DFT results

Calculations on Ruddlesden-Popper Al2La2SrO7 with r²SCAN yield a Fröhlich coupling constant α for electrons of 2.78, a polaron binding energy for electrons of 194 meV, a conduction-band polaron mass of 1.6 m_e, a hole polaron coupling constant (Froehlich alpha) of 4.31, a hole-polaron binding energy Eb of 309 meV and an average longitudinal optical (LO) phonon energy of 67 meV.
With HSE06+BSE, we obtain for rhombohedral BiAlO3 in R3c a refractive index at 589 nm including excitonic effects of 2.586.
With r²SCAN, we obtain for ZnCoMn in I4mm a manganese site moment of 3.43 Bohr magnetons, a cobalt site moment of 1.52 Bohr magnetons and a zinc site moment of -0.07 Bohr magnetons.
With GGA-PBEsol, we obtain for K2N2Cl in C2/m (+1.5% uniaxial deformation along [100]) a mean density of states in a window of roughly ±0.2 eV centred on EF of 0.540 states/eV per atom, a strain energy per atom of 0.303 meV/atom and a uniaxial stress (tension positive) of 0.298 GPa.